compound, space group, system, theory, depth of empty surface states below the conduction band minimum [eV], mean in-plane tensile surface stress [N/m]
SrMoSiO5, C2/c, "(100) surface plane, O termination above O and SrMoSiO", r²SCAN+U, 0.16, 2.2
MgSiP2, Pna21, "(010) surface, ending in P over MgSi", r2SCAN meta-GGA, 0.31, 0.4
Ca5Si2N6, C2/m, "(11-2) surface, ending in Ca over Ca2N2", r2SCAN meta-GGA, 1.26, 1.3
Sr2NBr, R-3m, "(10-11) surface, ending in half a plane of Br over Sr", r2SCAN meta-GGA, 0.51, 0.8
tetragonal ZrO2, -, "(100) surface plane, half a plane of ZrO2 termination above ZrO2", r2SCAN meta-GGA, 0.16, 4.1
KNa2CuO2, I4mm, "(110) surface plane, half a plane of Na termination above KCuO2", r2SCAN meta-GGA, 1.10, 0.2
Ba3SnP3, P2_1/c, "(001) surface plane, Ba termination above Ba and Sn", r²SCAN+rVV10, 0.96, 0.4
β-CrPO4, Cmcm, "(001) surface, ending in half a plane of Cr over O", r²SCAN+U, 0.99, -0.6
defect chalcopyrite CdGa2Te4, I-4, "(110) surface plane, half a plane of CdGa termination above Te", r²SCAN+rVV10, 0.21, 0.7
NiTi2O5, Cmcm, "(001) surface plane, half a plane of NiO termination above O", r²SCAN+U, 0.10, 0.4
bilayer Ruddlesden–Popper La3Ni2O7, Cmcm, "(201) surface plane, Ni termination above La and 2 O", r2SCAN meta-GGA, 0.16, 0.2
Ca4P2Te, I-42d, "(100) surface plane, half a plane of Te termination above 2 Ca", r²SCAN+rVV10, 0.21, 0.9